Calculated properties

| compound | space group | system | theory | frequency below which heat is carried (50%) [cm-1] | frequency below which heat is carried (90%) [cm-1] |
|---|---|---|---|---|---|
| Ru7B3 | P63mc | at 600 K | DFT (r2SCAN) | 72 | 169 |
| Ag3InGa2Se6 | I-4 | at 300 K | r2SCAN+rVV10 | 32 | 93 |
| Sr₂Ag(BO₃)₂ | C2/m, monoclinic | at 300 kelvin | DFT (r2SCAN) | 63 | 284 |
| Ba₂Ca₂BiSbO | I4mm, tetragonal | at 300 kelvin | r2SCAN+rVV10 | 38 | 149 |
| Li₃LaBi₂ | P-3m1, trigonal | at 600 kelvin | DFT (r2SCAN) | 39 | 72 |
| Ti₂GaN MAX phase | - | at 600 kelvin | DFT (r2SCAN) | 104 | 255 |
| CaSc₂Se₄ | P2/m, monoclinic | at 600 kelvin | r2SCAN+rVV10 | 68 | 155 |
| IrWO₆ | P2₁/c, monoclinic | at 600 kelvin | DFT (r2SCAN) | 94 | 226 |